First-principles data

| compound | symmetry | theory | result | experimental value |
|---|---|---|---|---|
| K2DyBiS4 | P2/m, No. 10 | r2SCAN+rVV10 shifted to the HSE06 gap | refractive index at long wavelengths 2.44; electronic permittivity 5.95; refractive index at 589 nm 2.62; birefringence at long wavelengths 0.194; birefringence at 589 nm 0.256; Abbe number 11 | - |
| Rb2Re3S6 | C2/c, No. 15 | r2SCAN shifted to the HSE06 gap | refractive index at long wavelengths 2.74; electronic permittivity 7.53; refractive index at 589 nm 3.06; birefringence at long wavelengths 0.072; birefringence at 589 nm 0.158; onset of direct absorption at 1 per μm 2.45 eV | - |
| C2H15MgNO11S | P-1 | r2SCAN+rVV10 shifted to the HSE06 gap | refractive index at long wavelengths 1.53; electronic permittivity 2.33; refractive index at 589 nm 1.53; birefringence at long wavelengths 0.068; birefringence at 589 nm 0.071; Abbe number 81 | - |
| BaAu2SnSeS3 | P1, No. 1 | r2SCAN+rVV10 shifted to the HSE06 gap | refractive index at long wavelengths 2.60; electronic permittivity 6.76; refractive index at 589 nm 2.87; birefringence at long wavelengths 0.213; birefringence at 589 nm 0.265; onset of direct absorption at 1 per μm 2.51 eV | - |
| ScWN3 | P21/m | r2SCAN shifted to the HSE06 gap | refractive index at long wavelengths 2.75; electronic permittivity 7.58; refractive index at 589 nm 3.06; birefringence at long wavelengths 0.196; birefringence at 589 nm 0.449; onset of direct absorption at 1 per μm 2.22 eV | - |
| K2Mg2Si2O7 | P-31m, No. 162 | r2SCAN shifted to the HSE06 gap | refractive index at long wavelengths 1.65; electronic permittivity 2.73; refractive index at 589 nm 1.66; birefringence at long wavelengths 0.002; birefringence at 589 nm 0.002; Abbe number 77 | - |
| LiInBr4 | P-42c | r2SCAN+rVV10 shifted to the HSE06 gap | refractive index at long wavelengths 1.83; electronic permittivity 3.35; refractive index at 589 nm 1.88; birefringence at long wavelengths 0.001; birefringence at 589 nm 0.002; Abbe number 24 | - |
| AcCuCl4 | I4_1/a, No. 88 | r2SCAN+rVV10 shifted to the HSE06 gap | refractive index at long wavelengths 1.88; electronic permittivity 3.52; refractive index at 589 nm 1.91; birefringence at long wavelengths 0.016; birefringence at 589 nm 0.020; Abbe number 34 | - |
| CsTl2Cu2F7 | Immm, No. 71 | r2SCAN shifted to the HSE06 gap | refractive index at long wavelengths 1.74; electronic permittivity 3.02; refractive index at 589 nm 1.77; birefringence at long wavelengths 0.100; birefringence at 589 nm 0.115; Abbe number 30 | - |
| Ba3Bi(BO3)3 | R-3, No. 148 | r2SCAN shifted to the HSE06 gap + spin-orbit coupling | refractive index at long wavelengths 1.89; electronic permittivity 3.58; refractive index at 589 nm 1.94; birefringence at long wavelengths 0.038; birefringence at 589 nm 0.047; Abbe number 26 | - |
| CsKCaBr4 | I4mm, No. 107 | r2SCAN+rVV10 shifted to the HSE06 gap | refractive index at long wavelengths 1.67; electronic permittivity 2.78; refractive index at 589 nm 1.70; birefringence at long wavelengths 0.008; birefringence at 589 nm 0.008; Abbe number 35 | - |
| Li2BaP2O7 | C2/c, No. 15 | r2SCAN shifted to the HSE06 gap | refractive index at long wavelengths 1.62; electronic permittivity 2.63; refractive index at 589 nm 1.63; birefringence at long wavelengths 0.017; birefringence at 589 nm 0.018; Abbe number 78 | - |
| CaGa2SiN4 | I-42m, No. 121 | r2SCAN shifted to the HSE06 gap | refractive index at long wavelengths 2.22; electronic permittivity 4.92; refractive index at 589 nm 2.29; birefringence at long wavelengths 0.045; birefringence at 589 nm 0.039; Abbe number 25 | - |
| Cu2O(SeO3)2 | Pba2 | r2SCAN+rVV10 shifted to the HSE06 gap | refractive index at long wavelengths 2.58; electronic permittivity 6.64; refractive index at 589 nm 2.91; birefringence at long wavelengths 0.484; birefringence at 589 nm 0.538; onset of direct absorption at 1 per μm 1.64 eV | - |
| SiO2 | Ia-3d | r2SCAN shifted to the HSE06 gap | refractive index at long wavelengths 1.46; electronic permittivity 2.14; refractive index at 589 nm 1.47; Abbe number 91; onset of direct absorption at 1 per μm 9.15 eV; computed onset above band gap 1.56 eV | SiO2 (α-quartz, P3121): refractive index 1.5442 (at 589.2 nm), electronic permittivity 2.4 |
| C15H13MnN2O4 | P-1, No. 2 | r2SCAN+rVV10 shifted to the HSE06 gap | refractive index at long wavelengths 1.89; electronic permittivity 3.57; refractive index at 589 nm 1.98; birefringence at long wavelengths 0.304; birefringence at 589 nm 0.361; Abbe number 11 | - |